{"compound": "hexagonal BaCo₃Ni₂", "space_group": "P6/mmm", "method": "r2SCAN", "atomic volume [Å³/atom]": 15.6}
{"compound": "rhombohedral NaN₃", "space_group": "R3̄m", "system": "(112̄0) slab, outermost layer NaN₃, subsurface NaN₃, from the bulk band edges", "method": "r2SCAN", "surface EA [eV]": 1.03}
{"compound": "orthorhombic Cs₂ZnPb", "space_group": "Cmcm", "method": "r2SCAN shifted to the HSE06 gap", "computed absorption threshold measured from the band-gap energy [eV]": 0.27, "direct-transition absorption onset at α = 10 × 10⁴ cm⁻¹ [eV]": 1.42, "α_dir(589 nm) [per μm]": 52, "theoretical maximum power conversion efficiency of a 0.5 μm thick solar cell from direct absorption [%]": 18.7}
{"compound": "monoclinic La₃Rh₃Ga₈", "space_group": "C2/m", "method": "r2SCAN", "lightness in the CIE L*a*b* color space": 79, "CIELAB a*": -1, "b* coordinate in CIELAB colour space": 3, "colour coordinate C* (CIELAB)": 4}
{"compound": "tetragonal ZnIn₂Te₄", "space_group": "P4̄2m", "system": "valence-band holes", "method": "HSE06 + SOC", "peak relaxation-time-normalized power factor at 300 K with S at least 100 μV K⁻¹ in absolute value [×10¹⁰ W/(m K² s)]": 4.7, "peak relaxation-time-normalized power factor at 600 K with S at least 100 μV K⁻¹ in absolute value [×10¹⁰ W/(m K² s)]": 20}
{"compound": "trigonal Sr₂SF₂", "space_group": "P3̄m1", "system": "temperature: 300", "method": "HSE06", "κ_L,c (300 K, BTE, HSE06) [W/m-K]": 4.92}
{"compound": "Ga2GeSe", "space_group": "I-42d", "system": "(001) surface, ending in half a plane of Ga over GeSe, from the bulk band edges", "method": "r2SCAN", "surface EA [eV]": 4.02}
{"compound": "YMgRhAg", "space_group": "F-43m", "method": "r2SCAN", "modulus of rigidity [GPa]": 21.6, "tensile modulus [GPa]": 60.1, "lateral contraction ratio ν": 0.39, "mass density [g cm⁻³]": 6.99, "B [GPa]": 91.5, "A^U": 0.11}
{"compound": "orthorhombic MgAl₂GeN₄", "space_group": "Pmn2₁", "method": "r2SCAN", "magnetic moment [μB/atom]": 0.00}
{"compound": "rhombohedral TiSnCl₆", "space_group": "R3̄", "method": "DD-RSH-CAM with spin-orbit coupling", "computed energy gap [eV]": 2.58}
{"compound": "monoclinic ordered MgGa₀.₅Al₀.₅", "space_group": "P2₁/m", "method": "r2SCAN", "electric field gradient V_zz at Ga [×10²¹ V/m²]": 6.72, "Ga quadrupolar asymmetry parameter η_Q": 0.45, "Ga quadrupolar coupling constant C_Q (absolute value) [MHz]": 27.8, "frequency of the uppermost Ga NQR line [MHz]": 14.4, "electric field gradient V_zz at Al [×10²¹ V/m²]": 2.10, "Al quadrupolar asymmetry parameter η_Q": 0.03}
{"compound": "monoclinic BaSeF", "space_group": "C2/m", "method": "r2SCAN+rVV10 shifted to the HSE06 gap", "direct-transition absorption onset at α = 1 × 10⁴ cm⁻¹ [eV]": 3.08, "computed absorption threshold measured from the band-gap energy [eV]": 0.15, "direct-transition absorption onset at α = 10 × 10⁴ cm⁻¹ [eV]": 3.54, "α_dir(589 nm) [per μm]": 0.00, "theoretical maximum power conversion efficiency of a 0.5 μm thick solar cell from direct absorption [%]": 3.6}
{"compound": "monoclinic Ir₂Al₈Ge", "space_group": "C2/m", "method": "r2SCAN", "average Bader volume per Ir atom [Å³]": 39.3, "average Bader volume per Al atom [Å³]": 8.1, "average Bader volume per Ge atom [Å³]": 25.2}
{"compound": "triclinic Mo₁₇O₄₇", "space_group": "P1", "method": "HSE06", "highest Mo on-site moment magnitude within atom-centered spheres [μB]": 0.87}
{"compound": "Ag2MgGeS4", "space_group": "I-4", "system": "S vacancy", "method": "r2SCAN with HSE06 band edges", "remark": "further charges may be stable", "PL band width W(300 K) for electron capture by the +2 state [eV]": 0.46}
{"compound": "Sr2Au2Bi", "space_group": "Immm", "method": "HSEsol", "remark": "doubtful", "ΔE relative to Cmmm [meV per atom]": 56.36}